[r2SCAN meta-GGA] SnPd6Ca2 in P-3m1, #164: Ca-site Vzz = 0.76 ×10²¹ V/m², Ca quadrupolar asymmetry parameter ηQ = 0.00, size of the Ca NMR quadrupolar coupling CQ = 0.754 MHz, max. NQR freq. (Ca) = 0.162 MHz, Pd-site Vzz = -7.52 ×10²¹ V/m², Pd quadrupolar asymmetry parameter ηQ = 0.30
[r2SCAN meta-GGA] film of Tb on AlGaN2 (0001): specific interface energy γi = -2.03 J/m2
[r²SCAN+rVV10 shifted to the HSE06 gap] In2LiNaTe4 in I-4, #82: ordinary refractive index at 589 nm = 2.80, refractive index at 589 nm for light polarized along c = 2.86
[r²SCAN + SOC] C22H40N4 in P-1, #2: valence-band spin-splitting energy = 0.00 meV, valence-band linear Rashba/Dresselhaus spin-splitting coefficient = 0.00 eV Å, conduction band spin-splitting energy = 0.00 meV, spin-splitting coefficient α for conduction electrons = 0.00 eV Å